wurtzite-derived Mg2SbN3 (Cmc21), Sb on N's site, site 8b at 0.16 0.17 0.39; r²SCAN with HSE06 band edges (remark: further charges may be stable); E$_{ZPL}$ (electron capture, initial charge +2) 1.47 eV; lattice relaxation energy for electron capture by the +2 charge state 1.31 eV; average vibrational quantum for electron capture by a centre of charge +2 32 meV; Huang–Rhys factor S (lower bound, electron capture, q = +2) 41.0; classical activation energy for non-radiative electron capture by a centre of charge +2 0.00 eV
Rb$_{2}$CdSe$_{2}$O$_{6}$ (R$\bar{3}$m), Cl replacing O (ClO); r²SCAN with HSE06 band edges; E$_{ZPL}$ (electron capture, initial charge +1) 2.98 eV; lattice relaxation energy for electron capture by the +1 charge state 1.44 eV; average vibrational quantum for electron capture by a centre of charge +1 55 meV; Huang–Rhys factor S (lower bound, electron capture, q = +1) 26.4; classical activation energy for non-radiative electron capture by a centre of charge +1 0.41 eV; peak emission energy E$_{em}$ for electron capture at charge +1 (if radiative) 1.54 eV
Ti$_{2}$ZrMg$_{3}$N$_{6}$ (C2/m), vacant Ti site (VTi); r²SCAN with HSE06 band edges (remark: further charges may be stable; By its imaginary polar vibration the perfect crystal would distort at 0 K, and these numbers are for the undistorted form); zero-phonon line for hole capture in charge state +1 1.14 eV; reorganisation energy λ for hole capture by a centre of charge +1 0.73 eV; mean phonon energy E$_{ph}$ for capture of a hole by the +1 charge state 79 meV; lower bound on the electron–phonon coupling strength (Huang–Rhys S) for hole capture at defect charge +1 9.2; classical nonradiative hole-trapping barrier (defect charge +1 before capture) 0.06 eV
Sr3W2O9 (C2/c), F on O's site, site 8f at 0.12 0.48 0.91; r²SCAN with HSE06 band edges (remark: further charges may be stable); zero-phonon line for hole capture in charge state 0 3.57 eV; reorganisation energy λ for hole capture by a centre of charge 0 1.03 eV; mean phonon energy E$_{ph}$ for capture of a hole by the 0 charge state 77 meV; lower bound on the electron–phonon coupling strength (Huang–Rhys S) for hole capture at defect charge 0 13.3; classical nonradiative hole-trapping barrier (defect charge 0 before capture) 1.56 eV; emission peak energy for radiative hole capture in charge state 0 2.54 eV
titanite-type AlCaSiO$_{4}$F, P replacing Si (PSi); r²SCAN with HSE06 band edges; zero-phonon line for hole capture in charge state 0 6.03 eV; reorganisation energy λ for hole capture by a centre of charge 0 3.37 eV; mean phonon energy E$_{ph}$ for capture of a hole by the 0 charge state 66 meV; lower bound on the electron–phonon coupling strength (Huang–Rhys S) for hole capture at defect charge 0 50.7; classical nonradiative hole-trapping barrier (defect charge 0 before capture) 0.52 eV; emission peak energy for radiative hole capture in charge state 0 2.66 eV
Sn$_{2}$S$_{3}$O$_{12}$ (P$\bar{1}$), Cl replacing O (ClO), Wyckoff position 2i (0.32, 0.39, 0.86); r²SCAN+rVV10 with HSE06 band edges; E$_{ZPL}$ (electron capture, initial charge 0) 2.50 eV; lattice relaxation energy for electron capture by the 0 charge state 1.49 eV; average vibrational quantum for electron capture by a centre of charge 0 56 meV; classical activation energy for non-radiative electron capture by a centre of charge 0 0.17 eV; peak emission energy E$_{em}$ for electron capture at charge 0 (if radiative) 1.00 eV; emission linewidth at room temperature for electron capture by the 0 charge state 0.76 eV
yttrium oxyfluoride (YOF) (Pnma), S replacing F (SF); r²SCAN with HSE06 band edges (remark: further charges may be stable); E$_{ZPL}$ (electron capture, initial charge 0) 4.74 eV; lattice relaxation energy for electron capture by the 0 charge state 1.53 eV; average vibrational quantum for electron capture by a centre of charge 0 51 meV; Huang–Rhys factor S (lower bound, electron capture, q = 0) 29.8; peak emission energy E$_{em}$ for electron capture at charge 0 (if radiative) 3.21 eV
barium hexachloroplatinate (BaPtCl$_{6}$) (C2/c), Fe replacing Pt (FePt); r²SCAN+rVV10 with HSE06 band edges; E$_{ZPL}$ (electron capture, initial charge 0) 1.73 eV; lattice relaxation energy for electron capture by the 0 charge state 0.60 eV; average vibrational quantum for electron capture by a centre of charge 0 32 meV; classical activation energy for non-radiative electron capture by a centre of charge 0 0.54 eV; peak emission energy E$_{em}$ for electron capture at charge 0 (if radiative) 1.13 eV; emission linewidth at room temperature for electron capture by the 0 charge state 0.44 eV